r2SCAN+rVV10 predicts that orthorhombic ordered BaTe₀.₅Se₁.₅ (space group Immm) has a heat of formation of -1.58 eV per atom.
r2SCAN predicts that tetragonal Ag₂ZnPbO₄ (space group I4̄) has a heat of formation of -0.72 eV per atom.
WC gives SrLa2 (space group P-3m1) (remark: doubtful: it includes the strain energy of another functional's geometry) a heat of formation of 0.12 eV per atom.
r2SCAN gives tetragonal Pd₃As (space group I4̄) a heat of formation of -0.37 eV per atom.
r2SCAN gives monoclinic Ca₁₃Al₁₄ (space group C2/m) a heat of formation of -0.30 eV per atom.
r2SCAN+U gives ilmenite-type CoMnO₃ a heat of formation of -1.68 eV per atom.
r2SCAN+rVV10 predicts that Sr2SiTe2Se2 (space group P21/m) has a heat of formation of -1.42 eV per atom.
r2SCAN+rVV10 predicts that orthorhombic La₃Bi₂Sb (space group Immm) has a heat of formation of -1.38 eV per atom.
PBEsol+D3 predicts that orthorhombic BaAlInSe₂Te₂ (space group Ama2) (remark: doubtful: it includes the strain energy of another functional's geometry) has a heat of formation of -0.93 eV per atom.
OFR2 predicts that Y2Pt4CdGa (space group P-3m1) has a heat of formation of -0.97 eV per atom.
Experiment gives InP (F-43m) a formation enthalpy of -88.7 kJ/mol (298 K). r2SCAN predicts that rock-salt InP (space group Fm-3m) has a heat of formation of -0.10 eV per atom.
r2SCAN predicts that monoclinic ordered In₁.₅Ga₀.₅NAs (space group Cm) has a heat of formation of -0.15 eV per atom.
PET-OMat-S (machine-learned potential) gives cubic Ga₄As₃N (space group Pm3̄m) a heat of formation of 0.31 eV per atom.
r2SCAN gives Mg4CoPt3Sb4 (space group P-43m) a heat of formation of -0.63 eV per atom.
r2SCAN gives scheelite GdNbO₄ a heat of formation of -3.41 eV per atom.
r2SCAN predicts that Sr2MgZn3In4 (space group P-4m2) has a heat of formation of -0.37 eV per atom.
LDA predicts that rhombohedral IrCo₃GeSi₃ (space group R3) (remark: doubtful: it includes the strain energy of another functional's geometry) has a heat of formation of -0.61 eV per atom.
r2SCAN predicts that NdMn6Ge6 (space group P6/mmm) has a heat of formation of -0.24 eV per atom.
r2SCAN predicts that tetragonal MgCo (space group P4/mmm) has a heat of formation of 0.09 eV per atom.
PBEsol gives tetragonal Au₅Cu (space group P4/mmm) a heat of formation of -0.02 eV per atom.
SevenNet-0 (machine-learned potential) gives rhombohedral BaAu₂Sn (space group R3̄m) a heat of formation of -0.65 eV per atom.
r2SCAN+D3(BJ) gives a 2D slab of monoclinic MgV₂O₂F₈ (space group C2/m) (1 ML) a heat of formation of -3.08 eV per atom.
In experiments on Co (Fm-3m), the formation enthalpy is 0.11 kcal/mol, or 0.00477 eV/atom (β, fcc, 298 K, relative to α hexagonal Co). r2SCAN predicts that face-centered cubic Co has a heat of formation of 0.00 eV per atom.
Measurements on Ba(OH)2·3H2O (Pnma) find a formation enthalpy of -442 kcal/mol for Ba(OH)2(H2O)3 (298 K). r2SCAN+rVV10 gives orthorhombic Ba(OH)₂·3H₂O (space group Pnma) a heat of formation of -1.42 eV per atom.
r2SCAN predicts that trigonal FeScGaAlN₄ (space group P3m1) has a heat of formation of -1.07 eV per atom.
HSE06 predicts that tetragonal YRh₂GeAs (space group I4mm) has a heat of formation of -1.11 eV per atom.
r2SCAN+U gives CaMn3Tc4O12 (space group Im-3) a heat of formation of -2.01 eV per atom.
r2SCAN gives monoclinic La₃Ru₂Al₃ (space group C2/m) a heat of formation of -0.47 eV per atom.
r2SCAN gives tetragonal K₆S₂Se (space group I4/mmm) a heat of formation of -1.27 eV per atom.
r2SCAN+U+rVV10 gives HgMoCl5 (space group P-1) a heat of formation of -1.01 eV per atom.
r2SCAN gives cubic SrYAgIn (space group F4̄3m) a heat of formation of -0.38 eV per atom.
r2SCANh gives trigonal SrMg₂N₂ (space group P3̄m1) a heat of formation of -0.86 eV per atom.